Calculated properties

formula	space group	method	isochoric heat capacity (50 K) [J/(mol K)]	isochoric heat capacity (100 K) [J/(mol K)]	isochoric heat capacity (200 K) [J/(mol K)]	isochoric heat capacity (298 K) [J/(mol K)]	isochoric heat capacity (600 K) [J/(mol K)]	isochoric heat capacity (1000 K) [J/(mol K)]	measured
B11 TiAg	P4/nmm	r2SCAN meta-GGA	15.2	31.8	43.6	46.8	49.2	49.6	-
VO2F	Cc	r2SCAN meta-GGA	9.6	30.0	59.2	73.6	90.8	96.0	-
SrMnGe	P4/nmm	r2SCAN+rVV10	25.8	53.4	68.4	71.7	74.1	74.7	-
MgWO4	C2/c	r2SCAN+rVV10	15.6	42.0	84.0	107.4	135.0	144.0	MgWO4 (P2/c): heat capacity = 26.14 cal/(mol K) (298 K)
SbSe	P-3m1	r2SCAN+rVV10	25.8	40.6	47.2	48.6	49.6	49.8	-
NbSe2Br2	C2/m	r2SCAN+rVV10	42.5	82.0	110.0	117.5	123.0	124.0	-
MgCdSn2P4	I-4	r2SCAN+rVV10	52.8	100.8	157.6	178.4	193.6	197.6	-
SrAg2S2	P-3m1	r2SCAN meta-GGA	55.0	90.0	113.5	119.5	123.5	124.0	-
HfFeRhAl	F-43m	r2SCAN meta-GGA	15.6	50.4	82.0	90.8	97.6	98.8	-
o-LiMnO2	-	r2SCAN+U	6.4	26.0	59.2	76.4	92.8	97.2	-
Cs2RbFe(CN)6	P21/c	r2SCAN meta-GGA	120	184	262	301	342	368	-
TaNbO5	Cc	r2SCAN meta-GGA	22.4	56.7	105.0	130.9	159.6	168.7	-